Calculated properties

DFT-r2SCAN predicts that L10 AuPd [P4/mmm] has a volume of 16 Å³ per atom.
DFT-r2SCAN gives tetragonal Ca2ScPt4Ga3 [P-4m2, no. 115] a 3d orbital population per Sc atom (occupied states) of 1.8, a centroid of the occupied Sc 3d PDOS (EF = 0) of -2.75 eV, a 5d orbital population per Pt atom (occupied states) of 9.1, a centroid of the occupied Pt 5d PDOS (EF = 0) of -3.74 eV, a 4s orbital population per Ga atom (occupied states) of 1.4 and a centroid of the occupied Ga 4s PDOS (EF = 0) of -6.92 eV.
DFT-r2SCAN predicts that tetragonal CaY5Al4 [P4/mmm, no. 123] has an absorptive part of the interband relative permittivity at 3 eV of 12 and an absorptive part of the interband relative permittivity at 5 eV of 4.0.
r²SCAN+U gives NaFeP2O7-II a ΔEf of -2.4 eV/atom.
r²SCAN+rVV10 gives triclinic C6H28As4N2O20Zn4 [P-1, no. 2] an in-plane me* of 0.47 m_0, an electron DOS effective mass of 0.82 m_0, an effective density of states in the conduction band at 300 K of 1.9e+19 cm⁻³, an energy distance from the lowest conduction band to the next of 1.52 eV, a hole effective mass of 14 m_0 and an in-plane hole effective mass of 9.5 m_0.
DFT-r2SCAN gives tetragonal BaAgIn3 [I4mm, no. 107] an energy width ΔE of the hyperbolic window of 0.00 eV and an interband ε2 averaged over 800–2500 nm of 26.
r²SCAN+rVV10 gives C24H20N2O10Pb2 [P-1] a K0 of 18 GPa.
DFT-r2SCAN gives rhombohedral Sc2MgS [R3m, no. 160] an intraband plasma frequency of 2.76 eV, an RMS Fermi velocity of 2.92 ×10⁵ m/s, a λ × ρ0 of 21.0 ×10⁻¹⁶ Ω m², a minimum plasma energy ħω_p of 2.39 eV, a largest principal plasma frequency of 2.94 eV and a product of resistivity and electron mean free path along the most favourable axis of 18.4 ×10⁻¹⁶ Ω m².
DFT-r2SCAN predicts that tetragonal HfZn8 [I4/mmm, no. 139] has a density of states within about 0.4 eV of the Fermi energy of 0.336 states/eV per atom.
DFT-r2SCAN gives tetragonal Ir4SiP [P4/mmm, no. 123] a 5d orbital population per Ir atom (occupied states) of 8.0, a centroid of the occupied Ir 5d PDOS (EF = 0) of -3.10 eV, a 3p orbital population per Si atom (occupied states) of 2.8, a centroid of the occupied Si 3p PDOS (EF = 0) of -5.10 eV, a 3p orbital population per P atom (occupied states) of 3.3 and a centroid of the occupied P 3p PDOS (EF = 0) of -6.42 eV.
r²SCAN+rVV10 gives tetragonal NpOI [P4/nmm, no. 129] a hull distance of 0.0 meV/atom, an E_coh of 5.77 eV/atom, a crystallographic density Dx of 8.50 g/cm3 and an E_form (SOC) of -2.622 eV/atom.
HSE06 with spin-orbit coupling where it matters, at 300 K gives monoclinic PbHg3CdZn4Sn3O16 [P2, no. 3] an n-type DOS effective mass md* at the HSE06 level of 0.21 m_0.
r²SCAN+rVV10 predicts that rhombohedral YAgSe2 [R-3m, no. 166] has an average Bader charge of Ag of 0.31 e, an average Bader charge of Y of 1.98 e and an average Bader charge of Se of -1.15 e.
r²SCAN+U and HSE06 gives monoclinic CsMnP4O12 [P21, no. 4] a largest ωLO among the polar modes of 1351 cm⁻¹.
DFT-r2SCAN predicts that orthorhombic HfTa2B4 (100) [Immm, no. 71] has an E_surf of 3.5 J/m2.
r²SCAN+D3(BJ) gives orthorhombic PN2F5 [Immm, no. 71] a ΔEf of -2.0 eV/atom.